Calculated properties

We ran DFT (PBEsol) on AlLa2Y (P4/mmm) and found that its unit cell volume is 116.1 Å³ and its number of formula units Z is 1.
We ran r2SCAN+rVV10+SOC on Ba2AgCuAl6 (R-3m) and found that its volume of the conventional unit cell (hexagonal axes) is 700.3 Å³, its number of atoms in the cell is 30 and its volume per atom is 23.34 Å³.
When Cs2InCrI6 (Fm-3m) is calculated with DFT (r2SCAN) (remark: not the ground state), the unit-cell volume is 1728 Å³, the number of atoms in the cell is 40 and the volume per atom is 43.21 Å³.
When Pt3Cu4 (R3m) is calculated with EAM (force field), the volume of the conventional unit cell (hexagonal axes) is 273.4 Å³ and the number of atoms in the cell is 21.
When C3Si5 (P-4m2) is calculated with GFN1-xTB (tight binding), the volume of the unit cell is 107.8 Å³ and the number of atoms in the cell is 8.
When Ta3NbN5 (Cm) is calculated with DFT (PBEsol), the unit cell volume (18 atoms) is 198.3 Å³ and the volume per atom is 11.02 Å³.
We ran DFT (PBEsol) on manganese mononitride (Fm-3m) and found that its volume of the unit cell is 66.63 Å³ and its number of atoms in the cell is 8.
When ScRuPtSn (I-4m2) is calculated with r2SCAN+SOC, the volume of the conventional unit cell is 133.9 Å³ and the number of atoms in the cell is 8.